* Rb<sub>3</sub>TiBr<sub>6</sub> (P2<sub>1</sub>/c, #14): r2SCAN+U+rVV10 volume of the unit cell (20 atoms) 709.2 Å³
* Sc<sub>3</sub>RuAl<sub>3</sub>Si<sub>2</sub> (P-62m, #189): r²SCAN volume of the unit cell 153.5 Å³, number of atoms in the cell 9, volume per atom 17.05 Å³
* Hf3(CN2)F10 (C2/m): r2SCANh unit cell volume (Z = 8) 2208 Å³
* SrH2 (Fm-3m): r²SCAN unit cell volume (Z = 4) 199.7 Å³
* Ir<sub>2</sub>TiGa (Fm-3m, #225): HSE cell volume V (16 atoms) 229.1 Å³
* CaGa<sub>2</sub>I<sub>6</sub> (R3, #146): r2SCAN+rVV10 unit cell volume (hexagonal axes, Z = 3) 1072 Å³
* Cd<sub>2</sub>Cu<sub>3</sub>S<sub>3</sub>Se<sub>2</sub> (R3m, #160): MACE-MPA-0 (machine-learned potential) cell volume (hexagonal axes) 672.6 Å³, number of formula units Z 3
* K3TaSeTe3 (R3m): HSE volume of the conventional unit cell (hexagonal axes) 930.0 Å³, number of atoms in the cell 24, volume per atom 38.75 Å³